{"compound": "As1 Ca1 H1 Zn1", "space_group": "R-3m", "method": "r2SCAN+SOC", "mean electron effective mass [electron masses]": 0.47}
{"compound": "C26H10F8", "space_group": "P-1", "method": "r2SCAN+rVV10", "mean electron effective mass [electron masses]": 4.10}
{"compound": "S3 Sb2 Sc2 Se1 Te2", "space_group": "Cm", "method": "AK13", "mean electron effective mass [electron masses]": 0.92}
{"compound": "Cs2 Ge1 Se4 Sn1 Sr1", "space_group": "Cm", "method": "mBJ", "mean electron effective mass [electron masses]": 0.52}
{"compound": "In2AlAs3", "space_group": "I-4m2", "method": "r2SCAN+rVV10", "mean electron effective mass [electron masses]": 0.07}
{"compound": "Cs2 S1 Sb2 Te3", "space_group": "P1", "method": "AK13", "remark": "doubtful", "mean electron effective mass [electron masses]": 1.01}
{"compound": "ordered CdS0.25Se0.75", "space_group": "Pmm2", "method": "TASK", "mean electron effective mass [electron masses]": 0.16}
{"compound": "Cs1 F7 In1 Lu1", "space_group": "Amm2", "method": "TPSS", "mean electron effective mass [electron masses]": 0.59}
{"compound": "Au1 H1 Na1 P1 S4", "space_group": "P1", "method": "optPBE-vdW", "mean electron effective mass [electron masses]": 1.19}
{"compound": "Ca4 I5 Sb1", "space_group": "C2/m", "method": "r2SCAN+rVV10", "mean electron effective mass [electron masses]": 0.47}
{"compound": "Sr3CaMnO6", "space_group": "R-3c", "method": "r2SCAN+U", "mean electron effective mass [electron masses]": 6.10}
{"compound": "Li1 Mn1 Na1 O3", "space_group": "C2/m", "method": "r2SCAN+U", "mean electron effective mass [electron masses]": 2.00}
{"compound": "Al2 C6 Cl10 N2 S4", "space_group": "P-1", "method": "GLLB-SC", "remark": "doubtful", "mean electron effective mass [electron masses]": 2.77}
{"compound": "Pb8Zr5Ti3O24", "space_group": "Pm", "method": "DFT (r2SCAN)", "mean electron effective mass [electron masses]": 4.00}
{"compound": "hexagonal germanium dioxide", "method": "PBEsol+D3(BJ)", "mean electron effective mass [electron masses]": 0.39}
{"compound": "Cu1 F3 Tl1", "space_group": "I4/mcm", "method": "DFT (r2SCAN)", "mean electron effective mass [electron masses]": 4.00}
{"compound": "vacancy-ordered double perovskite rubidium hexabromopalladate", "space_group": "Fm-3m", "method": "r2SCAN+rVV10", "mean electron effective mass [electron masses]": 0.46}
{"compound": "RbRhVCl6", "space_group": "P312", "method": "r2SCAN+U+rVV10", "mean electron effective mass [electron masses]": 10.00}
{"compound": "F7 In1 Sr2", "space_group": "P2_1/c", "method": "DFT (r2SCAN)", "mean electron effective mass [electron masses]": 0.62}
{"compound": "Mg3 S2 Se2 Te2 Zn3", "space_group": "P1", "method": "DFT (PBEsol)", "mean electron effective mass [electron masses]": 0.15}
{"compound": "manganese borohydride", "space_group": "I4_1/acd", "method": "DFT (r2SCAN)", "mean electron effective mass [electron masses]": 2.70}
{"compound": "Ga1 Nb1 Pt1", "space_group": "F-43m", "method": "vdW-DF3-opt1", "mean electron effective mass [electron masses]": 0.10}
{"compound": "Mg2 S3 Te1 Zn2", "space_group": "R3m", "method": "DFT (r2SCAN)", "mean electron effective mass [electron masses]": 0.21}
{"compound": "O12 Po1 Sc6", "space_group": "R-3", "method": "DFT (r2SCAN)", "mean electron effective mass [electron masses]": 4.80}
{"compound": "FeAuF6", "space_group": "R-3", "method": "r2SCAN+U", "mean electron effective mass [electron masses]": 3.40}
{"compound": "ScOI", "space_group": "C2/m", "system": "-1% biaxial strain in the (100) plane", "method": "rVV10", "mean electron effective mass [electron masses]": 1.60}
{"compound": "Ca1 I1 Sn1", "space_group": "R-3m", "method": "r2SCAN+rVV10", "mean electron effective mass [electron masses]": 0.33}
{"compound": "Ti3TeI4Br3", "space_group": "P3m1", "method": "r2SCAN+U+rVV10", "mean electron effective mass [electron masses]": 8.50}
{"compound": "scandium(III) selenide", "space_group": "Pnma", "method": "mBEEF", "mean electron effective mass [electron masses]": 0.55}
{"compound": "zinc telluride", "method": "DFT (LDA)", "mean electron effective mass [electron masses]": 0.08, "lab value": "electron mass 0.12 m_e (average weighted mass)"}
{"compound": "SrGeSSe", "space_group": "P4/mmm", "method": "DFT (PBEsol)", "mean electron effective mass [electron masses]": 0.16}
{"compound": "ordered Ta0.5Nb0.5N", "space_group": "Imm2", "system": "under biaxial strain of -3% in the (001) plane", "method": "SCAN", "remark": "doubtful: the gap is so narrow that the bands may be inverted", "mean electron effective mass [electron masses]": 0.39}